DFT results

- MgCdGe2As4 (space group I-4, no. 82): r²SCAN+rVV10 upper limit of the phonon spectrum 314 cm^-1, ωLO,max at Γ 314 cm^-1, mean phonon frequency 176 cm^-1, first-moment Debye temperature 337 K, width of the largest phonon bandgap 29 cm^-1, ZPVE 32.7 meV per atom
- Ba3Nb16O23 (space group Cmmm, no. 65): r2SCAN (remark: may be too low, without LO-TO splitting) upper limit of the phonon spectrum 645 cm^-1
- RbGdW2O8 (space group C2/c, no. 15): r2SCAN upper limit of the phonon spectrum 946 cm^-1, ωLO,max at Γ 940 cm^-1, mean phonon frequency 361 cm^-1, first-moment Debye temperature 692 K, width of the largest phonon bandgap 60 cm^-1, ZPVE 67.1 meV per atom
- BaAg2Hg2O4 (space group P4/nbm, no. 125): r2SCAN upper limit of the phonon spectrum 615 cm^-1, ωLO,max at Γ 615 cm^-1, mean phonon frequency 220 cm^-1, first-moment Debye temperature 422 K, width of the largest phonon bandgap 90 cm^-1, ZPVE 40.9 meV per atom
- Ge8Se7S (space group P-1): r²SCAN+rVV10 upper limit of the phonon spectrum 291 cm^-1, ωLO,max at Γ 291 cm^-1, mean phonon frequency 140 cm^-1, first-moment Debye temperature 269 K, width of the largest phonon bandgap 37 cm^-1, ZPVE 26.1 meV per atom
- NaCaFeAmO6 (space group F-43m, no. 216): r²SCAN+U (remark: has imaginary modes; may be too low, without LO-TO splitting) upper limit of the phonon spectrum 723 cm^-1
- Mg5In2 (space group Ibam, no. 72): r2SCAN upper limit of the phonon spectrum 280 cm^-1, mean phonon frequency 152 cm^-1, first-moment Debye temperature 292 K, width of the largest phonon bandgap 6 cm^-1, ZPVE 28.3 meV per atom, isochoric specific heat capacity (298 K) 0.472 J g⁻¹ K⁻¹
- PrCrGe3 (space group P63/mmc, no. 194): r2SCAN (remark: may be too low, without LO-TO splitting) upper limit of the phonon spectrum 283 cm^-1
- GdMoO4Br (space group P-1, no. 2): r2SCAN upper limit of the phonon spectrum 976 cm^-1, ωLO,max at Γ 971 cm^-1, mean phonon frequency 318 cm^-1, first-moment Debye temperature 609 K, width of the largest phonon bandgap 324 cm^-1, ZPVE 59.1 meV per atom
- MoO2(NO3)2 (space group P21/c): r²SCAN+rVV10 upper limit of the phonon spectrum 1713 cm^-1, ωLO,max at Γ 1713 cm^-1
- KSb2 (space group C2/m, no. 12): r²SCAN+rVV10 upper limit of the phonon spectrum 174 cm^-1, ωLO,max at Γ 172 cm^-1, mean phonon frequency 98 cm^-1, first-moment Debye temperature 188 K, width of the largest phonon bandgap 0 cm^-1, ZPVE 18.2 meV per atom
- Na2Ba2B10O17(OH)2 (space group C2): r2SCAN upper limit of the phonon spectrum 3340 cm^-1, ωLO,max at Γ 3340 cm^-1, mean phonon frequency 668 cm^-1, first-moment Debye temperature 1282 K, width of the largest phonon bandgap 1839 cm^-1, ZPVE 124.3 meV per atom